Simulation summary

Compound & Space group & Theory & Formation energy [eV/atom] & measured \\
\hline
OsO2 & P42/mnm & vdW-DF-cx & -0.99 & formation enthalpy = -294.55 kJ/mol (298 K) \\
Mn$_{2}$Li$_{5}$Ga & Pbam & PET-OMat-S (machine-learned potential) & 0.10 & - \\